Within r2SCAN, TlI-type silver(I) chloride (space group Cmcm, #63) is found to have an average electron effective mass of 0.28 m0. Measurements on AgCl (Fm-3m) find an electron mass of 0.43 m_e.
Cu2Al2Te3S (space group C2) (at 300 K) was studied in r2SCAN+rVV10, where its lattice thermal conductivity equals 7.8 W/m·K, its κ_lat without phonon-isotope scattering equals 7.9 W/m·K, its lattice thermal conductivity of a polycrystal with 100 nm grains equals 3.2 W/m·K, its thermal diffusivity α (lattice only) equals 5.0 mm²/s, its isochoric heat capacity Cv equals 1.56 MJ/(m³ K) and its Cv-weighted anharmonic phonon linewidth as % of frequency equals 1.7.
V2MoMn (space group Fm-3m, #225) was studied in r2SCAN, where its imaginary part of the interband dielectric function at 0.5 eV equals 59, its imaginary part of the interband dielectric function at 0.75 eV equals 43, its imaginary part of the interband dielectric function at 1 eV equals 41, its imaginary part of the interband dielectric function at 1.25 eV equals 32, its imaginary part of the interband dielectric function at 1.5 eV equals 27 and its imaginary part of the interband dielectric function at 2 eV equals 25.
Within r2SCAN, Pd6InTe2 (space group P-62m) is found to have a main component Vzz of the EFG tensor at In of -1.41 ×10²¹ V/m², an electric field gradient asymmetry η at the indium nucleus of 0.00, an absolute value of eQV_zz/h at the indium nucleus of 26.3 MHz, a maximum indium nuclear quadrupole resonance (NQR) frequency of 4.38 MHz, a main component Vzz of the EFG tensor at Te of 0.46 ×10²¹ V/m² and an electric field gradient asymmetry η at the tellurium nucleus of 0.00.
Within r2SCAN, CuZnCr4Se8 (space group F-43m, #216) is found to have an average Bader volume per Cu atom of 15.2 Å³, an average Bader volume per Zn atom of 14.7 Å³, an average Bader volume per Cr atom of 10.6 Å³ and an average Bader volume per Se atom of 26.7 Å³.
Within HSE06, a H interstitial defect next to a C interstitial defect in diamond cubic silicon (space group Fd-3m, #227) is found to have an Eb ((C_i-H_i) (q = +1) formed from C_i (q = 0) + H_i (q = +1), energy released on pairing) of 2.40 eV, an Eb ((C_i-H_i) (q = 0) formed from C_i (q = 0) + H_i (q = 0), energy released on pairing) of 2.76 eV and an Eb ((C_i-H_i) (q = -1) formed from C_i (q = 0) + H_i (q = -1), energy released on pairing) of 2.35 eV.
Within HSE06, the (100) surface of Na2TlPO4 (space group I-42m) (8.4 Å film) is found to have a specific surface energy of 0.5 J m⁻².
chromic sulfate (space group P21/c, #14) was studied in HSE06, where its max. abs. magnetic moment per Cr atom (within atomic spheres) equals 2.45 μB.
Zn5STe4 (space group Imm2, #44) was studied in HSE06 (remark: doubtful: it includes the strain energy of another functional's geometry), where its E_f equals -0.7 eV/atom.
Sr2MgPd3As4 (space group P-4m2, #115) was studied in r2SCAN, where its minimum palladium–arsenic bond distance d_min equals 2.53 Å, its minimum magnesium–arsenic bond distance d_min equals 2.67 Å and its minimum strontium–arsenic bond distance d_min equals 3.35 Å.
Ti4NbCo3 (space group P4/mmm) was studied in r2SCAN (remark: doubtful: the cells may be in different spin or electronic states, so their differences needn't come from the stated change; without LO-TO splitting), where its top zone-centre optical mode equals 318 cm⁻¹.
Tl at the Pb position in tetragonal lead tellurite was studied in r2SCAN with HSE06 band edges, where its zero-phonon line (ZPL) for electron capture at q = 0 equals 2.65 eV, its Franck–Condon shift for electron capture at charge 0 equals 0.99 eV, its mean phonon energy ħω for electron capture at q = 0 equals 43 meV, its classical activation energy for non-radiative electron capture by a centre of charge 0 equals 0.70 eV, its vertical emission energy for radiative electron capture by the 0 state equals 1.66 eV and its PL band width W(300 K) for electron capture by the 0 state equals 0.59 eV.
Within r2SCAN+rVV10, C22H36N4O8 (space group P-1, #2) is found to have a me* (DOS) of 6.5 m0, a conduction-band effective DOS at 300 K of 4.2e+20 per cm³, a ΔE to next CB of 0.12 eV, a DOS effective mass m*_DOS (holes) of 16 m0, a 300 K effective density of valence-band states NV of 1.6e+21 per cm³ and a ΔE(VB1–VB2) of 0.11 eV.
V2Ru5As (space group Pbam) was studied in r2SCAN, where its imaginary part of the interband dielectric function at 0.5 eV equals 44, its imaginary part of the interband dielectric function at 0.75 eV equals 45, its imaginary part of the interband dielectric function at 1 eV equals 43, its imaginary part of the interband dielectric function at 1.25 eV equals 45, its imaginary part of the interband dielectric function at 1.5 eV equals 53 and its imaginary part of the interband dielectric function at 2 eV equals 51.
Within r2SCAN+rVV10, BaCaTe2 (space group R-3m, #166) is found to have a me* (DOS) of 0.96 m0, a conduction-band effective DOS at 300 K of 2.4e+19 per cm³, a ΔE to next CB of 2.30 eV, an effective mass (holes) of 0.58 m0, a DOS effective mass m*_DOS (holes) of 0.57 m0 and a 300 K effective density of valence-band states NV of 1.1e+19 per cm³.
Within r2SCAN, Mg2Rh5GeP2 (space group P4/mbm, #127) is found to have a main component Vzz of the EFG tensor at Mg of 1.14 ×10²¹ V/m², an electric field gradient asymmetry η at the magnesium nucleus of 0.58, an absolute value of eQV_zz/h at the magnesium nucleus of 5.48 MHz, a maximum magnesium nuclear quadrupole resonance (NQR) frequency of 1.55 MHz, a main component Vzz of the EFG tensor at Ge of -1.73 ×10²¹ V/m² and an electric field gradient asymmetry η at the germanium nucleus of 0.00.
Sr2Sn (space group Fm-3m, #225) was studied in r2SCAN, where its 5s orbital population per Sn atom (occupied states) equals 1.7, its occupied Sn 5s band centre relative to the VBM equals -6.05 eV, its 5p orbital population per Sn atom (occupied states) equals 4.6 and its occupied Sn 5p band centre relative to the VBM equals -0.56 eV.
Within r2SCAN, at 300 K with vibrations, CrTiO2N (space group Cc, #9) is found to have a r2SCAN volume at 300 K including vibrational effects of 10.11 Å³/atom.
A neutral Pt vacancy in SrPt2 (space group Fd-3m) (Pt-rich) was studied in r2SCAN, where its energy of formation equals 2.1 eV.
NiGeSbO6 (space group P-31c, #163) was studied in r2SCAN+U, where its Ni spin moment magnitude (with SOC) equals 1.77 μB.
RhAs on AlN(10-10) was studied in r2SCAN with HSE06 band edges (remark: this method failed its lab check), where its n-type SBH equals 3.03 eV and its p-type SBH equals 2.58 eV.
Within r2SCAN, the dilute limit of Cu doping in ScHfTaNbC4 (space group P2/m, #10) is found to have a ΔH_sol(Cu) of 2.68 eV, a copper solution energy E_sol at saturation of 2.68 eV, a Cu solute misfit volume ΔV of 9.2 Å³ and a heat of solution at saturation minus that from the element of 0.00 eV.
Zn2MnWS6 (space group C2/m, #12) was studied in r2SCAN+rVV10, where its theoretical density equals 4.97 g/cc, its energy above the convex hull of competing phases equals 265 meV/atom, its cohesive energy equals 4.01 eV/atom and its DOS at EF equals 0.39 per eV per atom.
Ag2BiCuF8 (space group P-1, #2) was studied in r2SCAN, where its E_f equals -1.8 eV/atom.
Within PBEsol, YNi3B2 (space group P6/mmm, #191) (same cell size and shape as YRh3B2) is found to have a θD^el of 410.6 K.
Within r2SCANh, ZnMoN2 (space group P63mc, #186) is found to have an E_f of -0.4 eV/atom.
Within PBEsol, the (11-20) surface of Ti2Ge (space group P63/mmc) (13.4 Å film) is found to have an E_vac − EF of 4.3 eV.
Within r2SCAN, Sr2Ga2Al (space group C2/m, #12) is found to have an imaginary part of the interband dielectric function at 3 eV of 13 and an imaginary part of the interband dielectric function at 5 eV of 4.4.
Within r2SCAN, In2TaPO8 (space group Cmmm, #65) (at 6 GPa) is found to have a volume of 11 Å³/atom.
Within PBE0, of the electrons alone, at long wavelengths, lutetium borate (space group P-62c, #190) is found to have a birefringence of 0.040 and a refr. index of 1.714.
Within r2SCAN+rVV10, ScTe3 (space group P21/m) is found to have a Fermi-level density of states g(EF) in the presence of SOC of 0.30 per eV per atom.
Sc2As (space group P-62m, #189) was studied in r2SCAN, where its color coordinate L* equals 70, its a* value equals 9, its CIELAB yellow-blue coordinate b* equals 9 and its chroma C* equals 13.